When HoTaB4 in P6/mmm, #191 is calculated with DFT-r2SCAN (remark: 4f moments left out), the net magnetic moment per f.u. is 0.00 μ_B.
We ran r2SCAN+rVV10 on CrO(OH) (chromium oxyhydroxide) in P213, #198 and found that its net magnetic moment per f.u. is 3.0 μ_B.
We ran DFT-r2SCAN on PuSbO5 in C2/c, #15 and found that its net magnetic moment per f.u. is 0.00 μ_B.
We ran HSEsol on Mg2CdZn2Se5 in Imm2 and found that its net magnetic moment per f.u. is 0.00 μ_B.